Q: What does r2SCAN give for tetragonal LaAg4Sn2 (space group P42/mnm, No. 136)?
A: The energy above the convex hull is 43 meV/atom, the cohesive energy Ec is 3.43 eV/atom, the Fermi-level density of states is 0.44 per eV per atom, the unrenormalized Sommerfeld coefficient γ0 is 7.21 mJ/(mol K²), the theoretical density is 8.56 g/cm^3 and the formation energy per atom including spin-orbit coupling is -0.296 eV/atom.

Q: What does r²SCAN+rVV10 give for a-Ti–Si–Nb–O (27.7 at.% Ti, 3 at.% Si, 2.3 at.% Nb and 67.1 at.% O) (remark: a learned potential made the glass)?
A: The lattice vibrational entropy at 300 K is 2.01 k_B per atom and the zero-point energy (ZPE) is 77.3 meV/atom.

Task: estimate the r2SCAN result for L12 VIr3.
Answer: Cv(50 K) 26.0 J/(mol K), Cv(100 K) 64.8 J/(mol K), Cv(200 K) 88.8 J/(mol K), Cv(298 K) 94.4 J/(mol K), Cv(600 K) 98.4 J/(mol K) and Cv(1000 K) 99.2 J/(mol K)

Task: estimate the r2SCAN result for monoclinic Y2IrGe2 (space group C2/m, No. 12).
Answer: energy above the convex hull 0.0 meV/atom, cohesive energy Ec 5.64 eV/atom, Fermi-level density of states 0.39 per eV per atom, unrenormalized Sommerfeld coefficient γ0 4.55 mJ/(mol K²), theoretical density 8.26 g/cm^3 and formation energy per atom including spin-orbit coupling -1.014 eV/atom

Q: What does r²SCAN+rVV10 give for triclinic SrAs2S4 (space group P1, No. 1)?
A: The Cv(50 K) is 55.3 J/(mol K), the Cv(100 K) is 103.6 J/(mol K), the Cv(200 K) is 146.3 J/(mol K), the Cv(298 K) is 160.3 J/(mol K), the Cv(600 K) is 170.8 J/(mol K) and the Cv(1000 K) is 172.9 J/(mol K).

Q: What does r2SCAN give for orthorhombic SrPdAl3 (space group Cmcm, No. 63)?
A: The energy above the convex hull is 13 meV/atom, the cohesive energy Ec is 3.91 eV/atom, the Fermi-level density of states is 0.28 per eV per atom, the unrenormalized Sommerfeld coefficient γ0 is 3.30 mJ/(mol K²) and the theoretical density is 4.41 g/cm^3.

Task: estimate the r2SCAN result for rhombohedral silicon oxide phosphate (Si5O(PO4)6) (space group R-3, No. 148).
Answer: Cv(50 K) 40 J/(mol K), Cv(100 K) 148 J/(mol K), Cv(200 K) 364 J/(mol K), Cv(298 K) 515 J/(mol K), Cv(600 K) 742 J/(mol K) and Cv(1000 K) 832 J/(mol K)

Task: estimate the PBEsol+DMFT result for a (001) slab of tetragonal RhGa4 (space group P-421c, No. 114) (13.0 Å thick).
Answer: electronic specific-heat coefficient γ 4.245 mJ/(mol K²)

Task: estimate the r2SCAN result for monoclinic Au5Zn2Ga2 (space group C2/m, No. 12).
Answer: energy above the convex hull 25 meV/atom, cohesive energy Ec 3.04 eV/atom, Fermi-level density of states 0.29 per eV per atom, unrenormalized Sommerfeld coefficient γ0 6.12 mJ/(mol K²), theoretical density 12.77 g/cm^3 and formation energy per atom including spin-orbit coupling -0.194 eV/atom

Task: estimate the r2SCAN result for ZrPtSn (space group F-43m).
Answer: lowest zone-center optical phonon frequency (negative if imaginary) 165.7 cm^-1, linear CTE α_avg (300 K) 6.916 10⁻⁶/K, mean Gruneisen parameter ⟨γ⟩ (300 K) 1.671, Cp at 300 K 72.12 J/(mol K) and S at 298.15 K 105.27 J/(mol K)

Q: What does PBEsol+DMFT give for SrNi2Si2 (space group I4/mmm)?
A: The electronic specific-heat coefficient γ is 7.720 mJ/(mol K²).

Q: What does r²SCAN+U give for rhombohedral Mg2MnWO6 (space group R3, No. 146)?
A: The phonon entropy Sph(50 K) is 8 J/(mol K), the phonon entropy Sph(100 K) is 36 J/(mol K), the phonon entropy Sph(200 K) is 108 J/(mol K), the phonon entropy Sph(298 K) is 175 J/(mol K), the phonon entropy Sph(600 K) is 323 J/(mol K) and the phonon entropy Sph(1000 K) is 444 J/(mol K).

Q: What does PBEsol+DMFT give for tetragonal ScNbMnFe (space group P4/nmm, No. 129)?
A: The electronic specific-heat coefficient γ is 16.164 mJ/(mol K²).

Q: What does r2SCAN give for tetragonal SrVCoP2 (space group I-4m2, No. 119)?
A: The energy above the convex hull is 91 meV/atom, the cohesive energy Ec is 4.50 eV/atom, the Fermi-level density of states is 0.66 per eV per atom, the unrenormalized Sommerfeld coefficient γ0 is 7.75 mJ/(mol K²) and the theoretical density is 4.83 g/cm^3.

Task: estimate the r2SCAN result for SrAu6Sn2 (space group P4/mmm).
Answer: energy above the convex hull 83 meV/atom, cohesive energy Ec 3.49 eV/atom, Fermi-level density of states 0.27 per eV per atom, unrenormalized Sommerfeld coefficient γ0 5.67 mJ/(mol K²), theoretical density 12.6 g/cm^3 and formation energy per atom including spin-orbit coupling -0.280 eV/atom

Task: estimate the r2SCAN result for orthorhombic La3Ag9Al2 (space group Immm, No. 71).
Answer: energy above the convex hull 68 meV/atom, cohesive energy Ec 3.44 eV/atom, Fermi-level density of states 0.55 per eV per atom, unrenormalized Sommerfeld coefficient γ0 18.1 mJ/(mol K²) and theoretical density 7.84 g/cm^3

Q: What does PBEsol+DMFT give for a (10-11) slab of AlB2-type vanadium diboride (VB2) (7.8 Å thick)?
A: The electronic specific-heat coefficient γ is 3.690 mJ/(mol K²).

Q: What does r²SCAN+rVV10 give for Sr6Sb2AsP (space group P21/c)?
A: The phonon entropy Sph(50 K) is 81 J/(mol K), the phonon entropy Sph(100 K) is 194 J/(mol K), the phonon entropy Sph(200 K) is 344 J/(mol K), the phonon entropy Sph(298 K) is 439 J/(mol K), the phonon entropy Sph(600 K) is 611 J/(mol K) and the phonon entropy Sph(1000 K) is 738 J/(mol K).

Task: estimate the r2SCAN result for tetragonal BaZn2SbAs (space group P4/nmm, No. 129).
Answer: energy above the convex hull 125 meV/atom, cohesive energy Ec 2.71 eV/atom, Fermi-level density of states 0.23 per eV per atom, unrenormalized Sommerfeld coefficient γ0 2.70 mJ/(mol K²), theoretical density 6.32 g/cm^3 and formation energy per atom including spin-orbit coupling -0.631 eV/atom

Q: What does r2SCAN give for FeIrPt6 (space group I4/mmm)?
A: The energy above the convex hull is 25 meV/atom, the cohesive energy Ec is 5.89 eV/atom, the Fermi-level density of states is 0.62 per eV per atom, the unrenormalized Sommerfeld coefficient γ0 is 11.76 mJ/(mol K²), the theoretical density is 19.87 g/cm^3 and the formation energy per atom including spin-orbit coupling is -0.133 eV/atom.

Q: What does r²SCAN+rVV10 give for a-Zr–Bi–Ti–O (17.8 at.% Zr, 13.1 at.% Bi, 4.6 at.% Ti and 64.5 at.% O) (remark: a learned potential made the glass)?
A: The lattice vibrational entropy at 300 K is 2.69 k_B per atom and the zero-point energy (ZPE) is 61.8 meV/atom.

Q: What does r²SCAN, quasi-harmonic to first order, at constant pressure, with the electrons' part, if any give for Pd3USe4 (space group Pm-3n)?
A: The r2SCAN isobaric heat capacity at 300 K is 194.4 J/(mol K).

Task: estimate the r²SCAN+rVV10 result for Bi4GeTe7 (space group P-3m1).
Answer: Cv(50 K) 188 J/(mol K), Cv(100 K) 263 J/(mol K), Cv(200 K) 289 J/(mol K), Cv(298 K) 295 J/(mol K), Cv(600 K) 298 J/(mol K) and Cv(1000 K) 299 J/(mol K)

Task: estimate the r2SCAN result for tetragonal CaZnGa3 (space group I4mm, No. 107).
Answer: energy above the convex hull 14 meV/atom, cohesive energy Ec 2.84 eV/atom, Fermi-level density of states 0.18 per eV per atom, unrenormalized Sommerfeld coefficient γ0 2.15 mJ/(mol K²) and theoretical density 5.47 g/cm^3